Computed values

Task: estimate the r²SCAN with spin–orbit coupling result for electrons as charge carriers in Ag5 F2 S4 V1 (Amm2) (remark: The undoped crystal's own electrons and holes change the coefficient by 10 μV/K or more up to 10¹⁹ per cm³ at 600 K and up to 10²⁰ at 900 K, and the second set's often at heavier doping and lower temperature too. Those values, of which some even have their sign reversed, hang on the gap, and on giving electrons and holes the same relaxation time. r2SCAN usually makes a gap too narrow. HSE06 gives these bands a gap of 1.10 eV).
Answer: max. power factor/τ (Seebeck magnitude ≥ 100 μV/K, T = 300 K) 3.9 ×10¹⁰ W/(m K² s) and max. power factor/τ (Seebeck magnitude ≥ 100 μV/K, T = 600 K) 15 ×10¹⁰ W/(m K² s)

Task: estimate the r²SCAN with spin–orbit coupling result for electrons as charge carriers in Ga2 N4 Sr3 (C2/c).
Answer: max. power factor/τ (Seebeck magnitude ≥ 100 μV/K, T = 300 K) 2.0 ×10¹⁰ W/(m K² s), max. power factor/τ (Seebeck magnitude ≥ 100 μV/K, T = 600 K) 5.5 ×10¹⁰ W/(m K² s) and max. power factor/τ (Seebeck magnitude ≥ 100 μV/K, T = 900 K) 11 ×10¹⁰ W/(m K² s)

Task: estimate the HSE06 with spin–orbit coupling result for electrons as charge carriers in O1 Sr1 Te1 Zn1 (P63mc).
Answer: max. power factor/τ (Seebeck magnitude ≥ 100 μV/K, T = 300 K) 1.9 ×10¹⁰ W/(m K² s)

Q: What does HSE06 with spin–orbit coupling give for positive charge carriers (holes) in Al4 Cd1 P4 Se1 (R3m)?
A: The maximum PF/τ at 600 K is 15 ×10¹⁰ W/(m K² s) and the maximum PF/τ at 900 K is 30 ×10¹⁰ W/(m K² s).

Q: What does HSE06 with spin–orbit coupling give for positive charge carriers (holes) in Ag1 Ga1 P2 S6 (C2)?
A: The maximum PF/τ at 300 K is 13 ×10¹⁰ W/(m K² s), the maximum PF/τ at 600 K is 26 ×10¹⁰ W/(m K² s) and the maximum PF/τ at 900 K is 32 ×10¹⁰ W/(m K² s).

Task: estimate the HSE06 with spin–orbit coupling result for positive charge carriers (holes) in Ca1 Ga1 Li1 N2 (P21/c).
Answer: maximum PF/τ at 300 K 16 ×10¹⁰ W/(m K² s), maximum PF/τ at 600 K 44 ×10¹⁰ W/(m K² s) and maximum PF/τ at 900 K 68 ×10¹⁰ W/(m K² s)

Q: What does HSE06 with spin–orbit coupling give for positive charge carriers (holes) in Ba2 Ge1 S2 Se2 (P21/m)?
A: The maximum PF/τ at 300 K is 5.2 ×10¹⁰ W/(m K² s), the maximum PF/τ at 600 K is 12 ×10¹⁰ W/(m K² s) and the maximum PF/τ at 900 K is 16 ×10¹⁰ W/(m K² s).

Task: estimate the r²SCAN with spin–orbit coupling result for electrons as charge carriers in CuAu-I In0.5Al0.5As.
Answer: max. power factor/τ (Seebeck magnitude ≥ 100 μV/K, T = 300 K) 1.2 ×10¹⁰ W/(m K² s) and max. power factor/τ (Seebeck magnitude ≥ 100 μV/K, T = 600 K) 4.0 ×10¹⁰ W/(m K² s)

Task: estimate the r²SCAN with spin–orbit coupling result for positive charge carriers (holes) in Si1 Te4 Zn2 (I-42m).
Answer: maximum PF/τ at 300 K 9.2 ×10¹⁰ W/(m K² s), maximum PF/τ at 600 K 27 ×10¹⁰ W/(m K² s) and maximum PF/τ at 900 K 45 ×10¹⁰ W/(m K² s)

Q: What does HSE06 with spin–orbit coupling give for positive charge carriers (holes) in ordered Cd0.5Zn0.5Se (Pmn21)?
A: The maximum PF/τ at 300 K is 4.6 ×10¹⁰ W/(m K² s), the maximum PF/τ at 600 K is 15 ×10¹⁰ W/(m K² s) and the maximum PF/τ at 900 K is 28 ×10¹⁰ W/(m K² s).

Q: What does HSE06 with spin–orbit coupling give for electrons as charge carriers in As2 La1 O2 Y1 Zn2 (P4mm)?
A: The max. power factor/τ (Seebeck magnitude ≥ 100 μV/K, T = 300 K) is 7.3 ×10¹⁰ W/(m K² s).

Q: What does HSE06 with spin–orbit coupling give for holes in SiAsSe3 (R-3)?
A: The maximum PF/τ at 300 K is 6.3 ×10¹⁰ W/(m K² s), the maximum PF/τ at 600 K is 15 ×10¹⁰ W/(m K² s) and the maximum PF/τ at 900 K is 24 ×10¹⁰ W/(m K² s).

Task: estimate the HSE06 with spin–orbit coupling result for positive charge carriers (holes) in ordered SrSe0.5S0.5 (R-3m).
Answer: maximum PF/τ at 300 K 5.8 ×10¹⁰ W/(m K² s), maximum PF/τ at 600 K 18 ×10¹⁰ W/(m K² s) and maximum PF/τ at 900 K 35 ×10¹⁰ W/(m K² s)

Task: estimate the r²SCAN with spin–orbit coupling result for positive charge carriers (holes) in S5 Sn1 Sr4 (I4).
Answer: maximum PF/τ at 300 K 26 ×10¹⁰ W/(m K² s), maximum PF/τ at 600 K 35 ×10¹⁰ W/(m K² s) and maximum PF/τ at 900 K 37 ×10¹⁰ W/(m K² s)

Task: estimate the r²SCAN with spin–orbit coupling result for electrons as charge carriers in Bi3 In1 O16 Ta4 (P1).
Answer: maximum PF/τ at 300 K 7.3 ×10¹⁰ W/(m K² s), maximum PF/τ at 600 K 10 ×10¹⁰ W/(m K² s) and maximum PF/τ at 900 K 11 ×10¹⁰ W/(m K² s)

Q: What does r²SCAN with spin–orbit coupling give for positive charge carriers (holes) in rock-salt yttrium nitride (remark: The undoped crystal's own electrons and holes change the coefficient by 10 μV/K or more up to 10¹⁸ per cm³ at 600 K and up to 10¹⁹ at 900 K, and the second set's often at heavier doping and lower temperature too. Those values, of which some even have their sign reversed, hang on the gap, and on giving electrons and holes the same relaxation time. r2SCAN usually makes a gap too narrow. HSE06 gives these bands a gap of 1.07 eV)?
A: The maximum PF/τ at 300 K is 11 ×10¹⁰ W/(m K² s), the maximum PF/τ at 600 K is 42 ×10¹⁰ W/(m K² s) and the maximum PF/τ at 900 K is 98 ×10¹⁰ W/(m K² s).